Calculated properties

crystal, symmetry, functional, Cv (T = 50 K) [J/(mol K)], Cv (T = 100 K) [J/(mol K)], Cv (T = 200 K) [J/(mol K)], Cv (T = 298 K) [J/(mol K)], Cv (T = 600 K) [J/(mol K)], Cv (T = 1000 K) [J/(mol K)]
Sc5As4Te, Immm, r²SCAN, 58, 151, 217, 234, 245, 248
ordered Mg0.5Cd0.5Se, Pc, r2SCAN+rVV10, 18.8, 33.4, 44.2, 47.0, 49.2, 49.6